{"formula": "intermetallic ScPd₁₂Bi₃", "sg": "No. 123", "xc": "DFT (r2SCAN)", "interband contribution to ε2 at 0.5 eV": 61, "interband contribution to ε2 at 0.75 eV": 50, "interband contribution to ε2 at 1 eV": 37, "interband contribution to ε2 at 1.25 eV": 31, "interband contribution to ε2 at 1.5 eV": 28, "interband contribution to ε2 at 2 eV": 34}
{"formula": "C₃H₅ClN₄O₄", "sg": "No. 14", "xc": "r²SCAN+rVV10", "electron effective mass along a direction 7° from [101̄] [m0]": 8.2, "electron mass parallel to the b-axis [m0]": 14, "electron effective mass along a direction 9° from [101] [m0]": 18}